rev-vdW-DF2 gives ZrGeTe4 (Cmc2_1) a unit cell volume of 710.4 Å³ and a number of formula units Z of 4.
DFT-PBE predicts that MoRe2O9 (Cmmm) has a unit cell volume (24 atoms) of 356.7 Å³.
DFT-r2SCAN gives GaSiO3 (I4_1/a) a unit cell volume of 2518 Å³ and a number of atoms in the cell of 160.
DFT-PBEsol gives auricupride (Cu3Au) a cell volume V (4 atoms) of 51.28 Å³.
DFT-PBEsol gives Ag4Pd4Mg (I4/mmm) a volume of the unit cell of 280.5 Å³, a number of formula units Z of 2 and a volume per atom of 15.58 Å³.
DFT-r2SCAN predicts that skutterudite CoAs3 has a unit-cell volume of 551.4 Å³ and a number of atoms in the cell of 32.
r2SCANh gives Zn7Mg24BaS32 (P-43m) a unit cell volume (64 atoms) of 1433 Å³.
SevenNet-l3i5 (machine-learned potential) predicts that Ga2AlInO6 (R3) has a cell volume V (hexagonal axes, 30 atoms) of 314.2 Å³.
DFT (LDA) predicts that HfPtSe4 (P-3m1) has a cell volume of 129.1 Å³ and a number of formula units Z of 1.
r2SCAN+rVV10 gives C12H12Eu2O16 (P-1) a cell volume of 428.8 Å³ and a number of atoms in the cell of 42.
DFT-r2SCAN gives Sc4TeS3Se (P-1) a cell volume (Z = 2) of 389.4 Å³.
SevenNet-0 (machine-learned potential) predicts that SnNiPd2 (Fm-3m) has a volume of the conventional unit cell of 250.8 Å³, a number of atoms in the cell of 16 and a volume per atom of 15.67 Å³.